NbCr2As12 (space group C2/c) / DFT (PBE) (remark: another spin order may be lower) / magnetic moment 3.02 μB per formula unit
hexagonal NaReN2 (space group P-6m2) / r²SCANh / magnetic moment 0.00 μB per formula unit
orthorhombic FeCoNiPt (space group Imm2) / DFT (PBEsol) (remark: another spin order may be lower) / magnetic moment 5.31 μB per formula unit
monoclinic Na3LaAl2P4 (space group P2/c) / DFT (r2SCAN) / magnetic moment 0.00 μB per formula unit
hexagonal WMoNi2P4 (space group P-6m2) / DFT (r2SCAN) / magnetic moment 0.00 μB per formula unit
triclinic In5SnSb3Te (space group P1) / r²SCAN+rVV10 / magnetic moment 0.00 μB per formula unit
cubic Sc3TiO6 (space group Ia-3) / r²SCAN+U (remark: the magnetic order is undecided) / magnetic moment 1.0 μB per formula unit
tetragonal CsThIr4Ge4 (space group P4/nmm) / DFT (r2SCAN) / magnetic moment 0.00 μB per formula unit
TiCr2AlC2 (space group P63/mmc) / DFT (r2SCAN) (remark: other calculations of this phase find no net moment) / magnetic moment 2.80 μB per formula unit
beta-Li2TiO3 (space group C2/c) / DFT (r2SCAN) / magnetic moment 0.00 μB per formula unit
monoclinic NiPdAu3 (space group Cm) / DFT (PBEsol) / magnetic moment 0.00 μB per formula unit
cubic MnRuRhSn (space group F-43m) / DFT (r2SCAN) / magnetic moment 0.00 μB per formula unit
cubic VCu7 (space group Fm-3m) / hybrid DFT (HSE06) (remark: another spin order may be lower) / magnetic moment 3.08 μB per formula unit
orthorhombic MoBr3 (space group Pmmn) / r²SCAN+rVV10 / magnetic moment 2.0 μB per formula unit
monoclinic Sr2UCu2S5 (space group C2/m) / DFT (LDA) / magnetic moment 2.0 μB per formula unit
fluorite-type SrBr2 / DFT (r2SCAN) / magnetic moment 0.00 μB per formula unit
hexagonal Co2Pt2TiGe (space group P-6m2) / DFT (PBE) (remark: another spin order may be lower) / magnetic moment 2.0 μB per formula unit
KPtBi (space group P21/m) / DFT (r2SCAN) / magnetic moment 0.00 μB per formula unit
α-Zr(HPO3)2 (space group P-3) / DFT (r2SCAN) / magnetic moment 0.00 μB per formula unit
orthorhombic Cu3Te4Cl4 (space group Cmce) / optB86b-vdW (remark: the magnetic order is undecided) / magnetic moment 1.0 μB per formula unit
tetragonal Sr(N3)2 (space group I4/mmm) / DFT (r2SCAN) / magnetic moment 0.00 μB per formula unit
orthorhombic V2C (space group Pbcn) / DFT (r2SCAN) / magnetic moment 0.00 μB per formula unit
tetragonal Cu2InAlSe4 (space group I-4) / DFT (r2SCAN) / magnetic moment 0.00 μB per formula unit
cubic CaY2Te4 (space group Fd-3m) / r²SCAN+rVV10 / magnetic moment 0.00 μB per formula unit
triclinic C12H12CuN8 (space group P-1) / r²SCAN+rVV10 / magnetic moment 1.00 μB per formula unit
orthorhombic Rb2(NO2)Br (space group Amm2) / r²SCAN+rVV10 / magnetic moment 0.00 μB per formula unit
CrNi5 (space group Cmmm) / hybrid DFT (HSE06) / magnetic moment 7.88 μB per formula unit
tetragonal RbNaIn2Te4 (space group I-4) / r²SCAN+rVV10 / magnetic moment 0.00 μB per formula unit
orthorhombic KTiF5 (space group Imma) / r²SCAN+U / magnetic moment 0.00 μB per formula unit
V11W2 (space group R-3m) / DFT (r2SCAN) / magnetic moment 0.00 μB per formula unit
monoclinic K3FeF6 (space group P21/c) / r²SCAN+U (remark: the magnetic order is undecided) / magnetic moment 5.0 μB per formula unit
hexagonal Hf3Ti7Ga3Sb3 (space group P-62m) / r²SCAN+rVV10 / magnetic moment 0.00 μB per formula unit